DFT results

Task: estimate the DFT (r2SCAN) result for the calcium manganese iron silicide CaMnFeSi2 [No. 119].
Answer: ρλ along the worst axis 37.8 ×10⁻¹⁶ Ω m²

Task: estimate the r2SCAN+rVV10 with HSE06 band edges result for C2/c SnNb2O6(100) on Pnma Ca2SiO4(010).
Answer: valence band offset ΔEv (positive if lower in the substrate) 2.05 eV and conduction band offset ΔEc (positive if lower in the substrate) -1.40 eV

Task: estimate the HSE06+D3(BJ) result for La2IBr5 [Cm].
Answer: cell volume per atom 31 A^3/atom

Task: estimate the DFT (r2SCAN) result for Pb4CdSeS2Te2 [No. 12] (remark: doubtful).
Answer: average electron effective mass 0.22 m₀

Q: What does DFT (r2SCAN) give for intermetallic ScIn [No. 123]?
A: The shear modulus G is 40 GPa and the Young's modulus E is 100 GPa.

Q: What does r2SCAN+rVV10 give for a TiO2(112) [I41/amd]/tetragonal ZnGeAs2(100) junction?
A: The work of interfacial separation is 0.61 J m-2, the shortest nearest-neighbour distance across the interface is 1.81 Å and the interfacial dipole shift is 0.88 eV.

Q: What does DFT (r2SCAN) give for the strontium platinum ruthenium oxide Sr2PtRuO6 [No. 12]?
A: The vib. free energy (50 K) is 59 meV per atom, the vib. free energy (100 K) is 57 meV per atom, the vib. free energy (200 K) is 46 meV per atom, the vib. free energy (298 K) is 26 meV per atom, the vib. free energy (600 K) is -70 meV per atom and the vib. free energy (1000 K) is -255 meV per atom.

Task: estimate the DFT (r2SCAN) result for the zinc protactinium fluoride ZnPaF6 [No. 225].
Answer: saturation magnetisation μ_0M_s 0.078 T

Task: estimate the r2SCAN + SOC result for C14H16N2O3 [No. 2].
Answer: r2SCAN+SOC band gap 2.60 eV

Task: estimate the DFT (r2SCAN) result for the (101) face of Bi2O2Te [No. 139] (Bi-terminated, with O beneath).
Answer: outward displacement of the outermost Bi atoms relative to the slab centre -0.25 Å

Q: What does hybrid DFT (HSE06) give for a Li substitutional on Be in bromellite (BeO) (remark: further charges may be stable)?
A: The zero-phonon line for electron capture in charge state 0 is 8.74 eV, the Franck–Condon relaxation energy on electron trapping by the 0 charge state is 1.29 eV, the mean phonon energy Eph for capture of an electron by the 0 charge state is 107 meV, the Huang–Rhys factor (lower bound) for electron capture in the 0 charge state is 12.1, the classical electron capture barrier for charge state 0 is 10.70 eV and the emission peak energy for radiative electron capture in charge state 0 is 7.44 eV.

Q: What does DFT (PBEsol) give for a Zr substitutional on In in zinc indium aluminum telluride ZnInAlTe4 [No. 82] (1/5 substitution)?
A: The total spin moment per cell is 0.989 μ_B and the maximum local spin moment is 0.501 μ_B.

Task: estimate the DFT (r2SCAN) result for Ta4CuGa [I422].
Answer: bulk modulus B0 210 GPa

Task: estimate the hybrid DFT (HSE06) result for interstitial P in strontium calcium phosphide Sr2CaP2 [No. 72].
Answer: (-/+) transition level above the valence band 0.68 eV and (-/+) transition level below the conduction band 1.28 eV

Task: estimate the DFT (r2SCAN) result for a Cl substitutional on O next to a Mg substitutional on Zr in monoclinic ZrO2 [No. 14] (remark: the host may rearrange around Cl_O–Mg_Zr(+1)).
Answer: metastable (+/2+) double donor level above the valence band -0.36 eV and metastable (0/+) donor level above the valence band 0.66 eV

Task: estimate the DFT (r2SCAN) result for intermetallic Zr6CoRh2 [No. 38].
Answer: reflectance at a wavelength of 450 nm 54 %, reflectance at a wavelength of 550 nm 55 %, reflectance at a wavelength of 633 nm 58 % and reflectance at a wavelength of 650 nm 59 %

Q: What does DFT (r2SCAN) give for intermetallic TiFeCo6 [No. 123]?
A: The intraband plasma frequency is 4.34 eV, the √⟨v_F²⟩ is 3.71 ×10⁵ m/s, the λ × ρ0 is 11.0 ×10⁻¹⁶ Ω m², the smallest principal plasma frequency is 4.11 eV, the ωp,max is 4.77 eV and the resistivity × MFP along the best axis is 8.38 ×10⁻¹⁶ Ω m².

Q: What does DFT (r2SCAN) give for intermetallic GdScCu4 [No. 51]?
A: The DOS near EF (about ±0.4 eV) is 0.626 states/eV per atom, the spin polarisation of the electronic states near the Fermi level is 3.28 % and the maximum local spin moment is 6.885 μ_B.

Task: estimate the DFT (r2SCAN) result for the sodium scandium ruthenium oxide Na3Sc2RuO6 [No. 12].
Answer: calculated band gap Eg 0.6 eV

Q: What does DFT (r2SCAN) give for ScNi2Ag [P4/mmm]?
A: The Ni NQCC (absolute value) is 14.1 MHz, the position of the highest-frequency peak in the nickel NQR spectrum is 7.45 MHz, the principal component of the electric field gradient at the silver site is -3.68 ×10²¹ V/m² and the asymmetry parameter η of the Ag EFG tensor is 0.00.

Task: estimate the DFT (r2SCAN) result for CoNi2Ga3Ge [R-3m].
Answer: ΔEf -0.3 eV/atom

Q: What does DFT (r2SCAN) give for intermetallic LaMg3Ag2 [No. 191]?
A: The g(EF) is 0.66 per eV per atom.

Task: estimate the DFT (r2SCAN) result for Zr3GeO8 [No. 121].
Answer: r²SCAN-calculated energy gap at 300 K 3.96 eV

Task: estimate the r2SCAN+rVV10 result for the indium telluride In3Te4 [No. 215].
Answer: elastic stiffness C11 23.1 GPa, elastic stiffness C12 17.9 GPa and elastic stiffness C44 2.6 GPa